DFT results

According to r²SCAN+U, tetragonal YUSi₂O₈ (I-4m2, tetragonal) has an electric field gradient V_zz at Y of 3.50 ×10²¹ V/m² and a quadrupole asymmetry parameter for yttrium of 0.00.

At the r2SCAN meta-GGA level, monoclinic Pb₂(SO₄)F₂ (C2/c, monoclinic) shows an electric field gradient V_zz at Pb of 4.32 ×10²¹ V/m², a quadrupole asymmetry parameter for lead of 0.61, an electric field gradient V_zz at S of 1.12 ×10²¹ V/m², a quadrupole asymmetry parameter for sulfur of 0.82, a magnitude of the S quadrupole coupling constant of 1.87 MHz and a highest S NQR frequency of 1.04 MHz.

At the r2SCAN meta-GGA level, rhombohedral LaTa₂Fe₉ (R-3m, rhombohedral) shows an electric field gradient V_zz at La of -7.75 ×10²¹ V/m², a quadrupole asymmetry parameter for lanthanum of 0.00, a magnitude of the La quadrupole coupling constant of 38.6 MHz, a highest La NQR frequency of 8.27 MHz, an electric field gradient V_zz at Ta of 4.31 ×10²¹ V/m² and a quadrupole asymmetry parameter for tantalum of 0.00.

According to r2SCAN meta-GGA, tetragonal Fr₃TeF₈ (I-42m, tetragonal) has an electric field gradient V_zz at Te of -2.87 ×10²¹ V/m² and a quadrupole asymmetry parameter for tellurium of 0.00.

According to r2SCAN meta-GGA, rhombohedral SrMg₂Zn₂Ge₂ (R-3m, rhombohedral) has an electric field gradient V_zz at Ge of -4.06 ×10²¹ V/m², a quadrupole asymmetry parameter for germanium of 0.00, a magnitude of the Ge quadrupole coupling constant of 19.3 MHz and a highest Ge NQR frequency of 3.21 MHz.

According to r²SCAN+U, monoclinic Li₂NiMnTi₂O₈ (C2/m, monoclinic) has an electric field gradient V_zz at Li of 0.033 ×10²¹ V/m², a quadrupole asymmetry parameter for lithium of 0.84, a magnitude of the Li quadrupole coupling constant of 0.032 MHz, a highest Li NQR frequency of 0.018 MHz, an electric field gradient V_zz at Ni of -0.54 ×10²¹ V/m² and a quadrupole asymmetry parameter for nickel of 0.35.

At the r²SCAN+rVV10 level, tetragonal Rb₄AsCl (I4₁/amd, tetragonal) shows an electric field gradient V_zz at Rb of -5.45 ×10²¹ V/m², a quadrupole asymmetry parameter for rubidium of 0.43, a magnitude of the Rb quadrupole coupling constant of 17.6 MHz, a highest Rb NQR frequency of 9.07 MHz, an electric field gradient V_zz at As of -1.18 ×10²¹ V/m² and a quadrupole asymmetry parameter for arsenic of 0.00.

According to r2SCAN meta-GGA, monoclinic Li₅NbO₅ (C2/c, monoclinic) has an electric field gradient V_zz at Nb of 10.0 ×10²¹ V/m², a quadrupole asymmetry parameter for niobium of 0.18, a magnitude of the Nb quadrupole coupling constant of 77.6 MHz and a highest Nb NQR frequency of 12.9 MHz.

According to r2SCAN meta-GGA, hexagonal Gd₃OsAl₃Ge₂ (P-62m, hexagonal) has an electric field gradient V_zz at Gd of 4.64 ×10²¹ V/m², a magnitude of the Gd quadrupole coupling constant of 143 MHz, a highest Gd NQR frequency of 71.4 MHz, an electric field gradient V_zz at Al of -3.70 ×10²¹ V/m² and a quadrupole asymmetry parameter for aluminum of 0.36.

According to r2SCAN meta-GGA, monoclinic LaRhC₂ (Cc, monoclinic) has an electric field gradient V_zz at La of 5.10 ×10²¹ V/m², a quadrupole asymmetry parameter for lanthanum of 0.60, a magnitude of the La quadrupole coupling constant of 25.4 MHz, a highest La NQR frequency of 5.23 MHz, an electric field gradient V_zz at Rh of 19.5 ×10²¹ V/m² and a quadrupole asymmetry parameter for rhodium of 0.15.

According to r²SCAN+rVV10, rhombohedral Tl₃In₃SnI₈ (R-3m, rhombohedral) has an electric field gradient V_zz at Tl of 3.23 ×10²¹ V/m², a quadrupole asymmetry parameter for thallium of 0.58, an electric field gradient V_zz at In of 1.21 ×10²¹ V/m², a quadrupole asymmetry parameter for indium of 0.51, a magnitude of the In quadrupole coupling constant of 22.7 MHz and a highest In NQR frequency of 3.70 MHz.

At the r2SCAN meta-GGA level, trigonal LiTlPtF₆ (P-31c, trigonal) shows an electric field gradient V_zz at Li of 0.00 ×10²¹ V/m², an electric field gradient V_zz at Tl of -10.3 ×10²¹ V/m², a quadrupole asymmetry parameter for thallium of 0.00, an electric field gradient V_zz at F of 20.9 ×10²¹ V/m² and a quadrupole asymmetry parameter for fluorine of 0.16.

At the r2SCAN meta-GGA level, trigonal MgPtSbO₆ (P-31c, trigonal) shows an electric field gradient V_zz at Mg of 0.11 ×10²¹ V/m², a quadrupole asymmetry parameter for magnesium of 0.04, a magnitude of the Mg quadrupole coupling constant of 0.506 MHz, a highest Mg NQR frequency of 0.152 MHz, an electric field gradient V_zz at Sb of 7.53 ×10²¹ V/m² and a quadrupole asymmetry parameter for antimony of 0.00.

At the r²SCAN+U level, monoclinic K₂CoF₄ (C2/m, monoclinic) shows an electric field gradient V_zz at K of -0.92 ×10²¹ V/m², a quadrupole asymmetry parameter for potassium of 0.04, a magnitude of the K quadrupole coupling constant of 1.34 MHz, a highest K NQR frequency of 0.668 MHz, an electric field gradient V_zz at Co of 9.75 ×10²¹ V/m² and a quadrupole asymmetry parameter for cobalt of 0.40.

At the r²SCAN+rVV10 level, monoclinic NbNi₂Se₃ (P2₁/m, monoclinic) shows an electric field gradient V_zz at Nb of -4.86 ×10²¹ V/m², a quadrupole asymmetry parameter for niobium of 0.22, a magnitude of the Nb quadrupole coupling constant of 37.6 MHz and a highest Nb NQR frequency of 6.24 MHz.

At the r²SCAN+U level, monoclinic MgCr₃O₉ (Cc, monoclinic) shows an electric field gradient V_zz at Mg of 0.69 ×10²¹ V/m², a quadrupole asymmetry parameter for magnesium of 0.39, a magnitude of the Mg quadrupole coupling constant of 3.34 MHz and a highest Mg NQR frequency of 0.973 MHz.

According to r2SCAN meta-GGA, rhombohedral Ta₂AuC (R-3m, rhombohedral) has an electric field gradient V_zz at Ta of 6.28 ×10²¹ V/m², a quadrupole asymmetry parameter for tantalum of 0.00, a magnitude of the Ta quadrupole coupling constant of 481 MHz, a highest Ta NQR frequency of 103 MHz and a quadrupole asymmetry parameter for carbon of 0.00.

According to r²SCAN+rVV10, monoclinic La₆AsP₃S₂ (C2/m, monoclinic) has an electric field gradient V_zz at As of 1.22 ×10²¹ V/m², a quadrupole asymmetry parameter for arsenic of 0.33, a magnitude of the As quadrupole coupling constant of 9.19 MHz, a highest As NQR frequency of 4.68 MHz, an electric field gradient V_zz at S of 0.40 ×10²¹ V/m² and a quadrupole asymmetry parameter for sulfur of 0.60.

At the r²SCAN+U level, rhombohedral BiNiO₃ (R-3, rhombohedral) shows an electric field gradient V_zz at Bi of 17.4 ×10²¹ V/m², a quadrupole asymmetry parameter for bismuth of 0.00, a magnitude of the Bi quadrupole coupling constant of 177 MHz, a highest Bi NQR frequency of 29.5 MHz, an electric field gradient V_zz at Ni of 0.06 ×10²¹ V/m² and a quadrupole asymmetry parameter for nickel of 0.00.

At the r2SCAN meta-GGA level, tetragonal YAm₄N₅ (I4/m, tetragonal) shows an electric field gradient V_zz at Y of 0.55 ×10²¹ V/m² and a quadrupole asymmetry parameter for yttrium of 0.00.

At the r²SCAN+rVV10 level, PdV2Te6 (C2/m) shows an electric field gradient V_zz at Pd of 2.85 ×10²¹ V/m², a quadrupole asymmetry parameter for palladium of 0.81, a magnitude of the Pd quadrupole coupling constant of 45.4 MHz, a highest Pd NQR frequency of 12.4 MHz, an electric field gradient V_zz at V of -2.14 ×10²¹ V/m² and a quadrupole asymmetry parameter for vanadium of 0.54.

According to r2SCAN meta-GGA, orthorhombic La₂Ga₃Si (Pmm2, orthorhombic) has an electric field gradient V_zz at Si of -2.13 ×10²¹ V/m² and a quadrupole asymmetry parameter for silicon of 0.34.

At the r²SCAN+rVV10 level, monoclinic C₄HN₇O₃ (P2₁/c, monoclinic) shows an electric field gradient V_zz at H of 3.09 ×10²¹ V/m², a quadrupole asymmetry parameter for hydrogen of 0.18, a magnitude of the H quadrupole coupling constant of 0.213 MHz and a highest H NQR frequency of 0.170 MHz.

According to r2SCAN meta-GGA, A15 Mo3Al (Pm-3n) has an electric field gradient V_zz at Mo of 11.2 ×10²¹ V/m², a quadrupole asymmetry parameter for molybdenum of 0.00, a magnitude of the Mo quadrupole coupling constant of 5.96 MHz, a highest Mo NQR frequency of 1.79 MHz and an electric field gradient V_zz at Al of 0.00 ×10²¹ V/m².